Simulation summary

At the r2SCAN+rVV10 level, the gallium aluminum antimonide Ga2AlSb3 (space group I-4m2) shows a V/N of 28.7 Å^3/atom. According to PBEsol, intermetallic Pt3Cu7 (space group Amm2) (cell parameters taken from Pt3Au7) (remark: doubtful: a control may not isolate what it is meant to, or may not be quite as described) has a mean density of states in a window of roughly ±0.2 eV centred on EF of 0.465 states/eV per atom. At the r2SCAN + SOC level, p-type transport in dimagnesium carbide (space group Fm-3m) (remark: The undoped crystal's own electrons and holes change the coefficient by 10 μV/K or more up to 10¹⁸ per cm³ at 900 K, and the second set's often at heavier doping and lower temperature too. Those values hang on the gap, and on giving electrons and holes the same relaxation time. r2SCAN usually makes a gap too narrow. HSE06 gives these bands a gap of 1.39 eV) shows a Seebeck coefficient at 300 K and a carrier concentration of 1e+18 cm⁻³ of 693 uV/K, a Seebeck coefficient at 300 K and a carrier concentration of 1e+19 cm⁻³ of 495 uV/K, a Seebeck coefficient at 300 K and a carrier concentration of 1e+20 cm⁻³ of 298 uV/K and a Seebeck coefficient at 300 K and a carrier concentration of 1e+21 cm⁻³ of 114 uV/K. According to HSE06+D3(BJ), silicon monosulfide (space group Cmc2_1) (biaxially strained by +3% in the (010) plane) has a lowest ω_opt(Γ) (< 0 if imaginary) of 33.06 cm-1. At the r2SCAN+rVV10 level, ZnCdAsBr (space group R3m) shows a principal EFG component Vzz at the As site of 16.1 ×10²¹ V/m², an electric field gradient asymmetry η at the arsenic nucleus of 0.00, a magnitude of e²qQ/h at the As site of 121 MHz, a highest ν_NQR(As) of 60.6 MHz, a principal EFG component Vzz at the Br site of -4.59 ×10²¹ V/m² and an electric field gradient asymmetry η at the bromine nucleus of 0.00. According to r2SCAN+rVV10, non-crystalline (HfO2)0.395(Y2O3)0.185(ZrO2)0.331(Al2O3)0.089 (remark: a learned potential made the glass) has an average Born effective charge of Al of 2.95 e, an average Born effective charge of Hf of 4.84 e, an average Born effective charge of O of -2.41 e, an average Born effective charge of Y of 3.85 e and an average Born effective charge of Zr of 4.90 e. At the HSE06 level, Ni(BF4)2 (space group C2/c) shows a calculated bandgap of 6.46 eV. According to r2SCAN, intermetallic NbMo2Cu (space group Ama2) has a mean density of states in a window of roughly ±0.2 eV centred on EF of 1.021 states/eV per atom. At the HSE06 level, Ag3SbI2F6 (space group C2/m) shows a calculated direct band gap of 2.86 eV, a calculated band-gap energy (incl. SOC) of 2.81 eV and a calculated minimum direct band gap with spin-orbit coupling of 2.83 eV. According to r2SCAN+rVV10, CsHPo (space group Amm2) has an enthalpy of formation of -0.63 eV atom⁻¹. According to r2SCAN+rVV10, the rubidium rhodium uranium selenide RbRhUSe3 (space group Cmcm) has a centroid of the occupied U 5f PDOS (EF = 0) of -0.97 eV, a Se 4p electron count per atom (filled states) of 4.4 and a centroid of the occupied Se 4p PDOS (EF = 0) of -3.25 eV. At the r2SCAN+rVV10 level, the cesium rubidium arsenide Cs2RbAs (space group P6_3/mmc) shows a mean onsite force constant of the cesium atoms of 22 N/m, a mean onsite force constant of the rubidium atoms of 24 N/m and a mean onsite force constant of the arsenic atoms of 32 N/m. At the r2SCAN level, the titanium chromium germanide TiCrGe (space group Pnma) shows a nearest-neighbour bond length d(Cr–Ge) of 2.49 Å and a nearest-neighbour bond length d(Ti–Ge) of 2.62 Å. According to HSE06, ZnMnSn2O6 (space group R3) has a high-frequency dielectric constant ε∞ of 4.00, a n of 2.00, an optical anisotropy Δn of 0.070, a below-bandgap Fresnel reflectance of 0.111 and an electronic dipole polarizability of 14.0 Å³ per formula unit. At the r2SCAN level, the nickel aluminum silicide Ni3Al9Si (space group P6_3/mmc) shows a G-modulus of 53.5 GPa, an E-modulus of 141 GPa, a Poisson's ratio (μ) of 0.31, a ρ_calc of 4.13 g/cc, a bulk modulus under hydrostatic loading of 125 GPa and a universal anisotropy index A^U of 0.38. According to r2SCAN, BaSr2Zn6 (space group P6/mmm) has a CIELAB lightness L* of 85, a CIELAB a* of -2, a CIELAB b* of 7 and a colour coordinate C* (CIELAB) of 7. According to r2SCAN+rVV10, Sr2SbH (space group P4/nmm) has an ab-plane effective electron mass of 0.62 m_0 and a conduction-band effective mass along c of 0.42 m_0. According to r2SCAN+rVV10, a Pm-3m TiIr3 (100)/Pm-3m BaMoO3 (100) junction has a work of separation of 4.25 J/m^2, a shortest film–substrate distance of 2.02 Å and a work function of TiIr3 minus that of BaMoO3 of 1.70 eV. According to HSE06, a tantalum vacancy in barium lanthanum tantalum oxide Ba2LaTaO6 (space group C2/m) has a transition level ε(5−/3−) measured from the VBM of 2.37 eV and a transition level ε(5−/3−) measured down from the CBM of 2.73 eV. At the WC level, the yttrium zirconium scandium phosphide Y2ZrScP2 (space group Immm) (biaxially strained by -0.8% in the (001) plane) shows a mean density of states in a window of roughly ±0.2 eV centred on EF of 1.091 states/eV per atom, a strain-induced change in total energy of 1.235 meV per atom and a mean biaxial stress (tension positive) of -1.648 GPa. According to PBEsol+SOC, GaAgCsFrCl6 (space group F-43m) has an enthalpy of formation of -1.41 eV atom⁻¹. At the r2SCAN level, the cerium neptunium oxide Ce3NpO8 (space group R-3m) shows a calculated bandgap of 0.33 eV. At the r2SCAN+rVV10 level, Gd6Cs2N2Te7 (space group C2/m) (for T = 300 K) shows a 100 × F_cubic/F_harmonic at classical thermal displacements of 18, a % of heat-carrying phonon scattering from 4ph processes of 15 and a percent of lattice heat conduction due to interband phonon tunneling of 10. According to r2SCAN, lithium hexafluorostannate (space group R3) has a V/N of 11.6 Å^3/atom.